First-principles data

Calculations on K2 O7 Rb2 V2 (C2/m, No. 12) with r2SCAN yield a nearest neighbours (V–O) of 1.68 Å, a nearest neighbours (Rb–O) of 2.72 Å and a nearest neighbours (K–O) of 2.78 Å.

Calculations on Ba2 Ga3 Sr2 (C2/m, No. 12) with r2SCAN yield a nearest neighbours (Ga–Ga) of 2.62 Å, a nearest neighbours (Sr–Ga) of 3.31 Å and a nearest neighbours (Ba–Ga) of 3.44 Å.

Calculations on La2NiAg (P4/mmm) with r2SCAN yield a nearest neighbours (La–Ni) of 3.06 Å and a nearest neighbours (La–Ag) of 3.31 Å.

Calculations on C12H12Ag2CoN8 (P-42_1c, No. 114) with r²SCAN+rVV10 yield a nearest neighbours (C–H) of 1.08 Å, a nearest neighbours (C–N) of 1.34 Å, a nearest neighbours (Co–N) of 1.96 Å and a nearest neighbours (Ag–N) of 2.07 Å.

Calculations on C1 N1 Ti6 (C2/m, No. 12) with r2SCAN yield a nearest neighbours (Ti–N) of 2.04 Å and a nearest neighbours (Ti–C) of 2.07 Å.

With r²SCAN+U, we obtain for Fe1 Nb1 O4 (I-4m2, No. 119) a nearest neighbours (Nb–O) of 1.97 Å and a nearest neighbours (Fe–O) of 1.99 Å.

Calculations on C16H24Cl4CuN2 (C2, No. 5) with r²SCAN+rVV10 yield a nearest neighbours (N–H) of 1.03 Å, a nearest neighbours (H–C) of 1.08 Å, a nearest neighbours (C–C) of 1.39 Å, a nearest neighbours (H–Cl) of 2.17 Å and a nearest neighbours (Cu–Cl) of 2.25 Å.

With r²SCAN+rVV10, we obtain for Cd1 Rb1 Sb1 (P4/nmm, No. 129) a nearest neighbours (Cd–Sb) of 2.97 Å and a nearest neighbours (Rb–Sb) of 3.66 Å.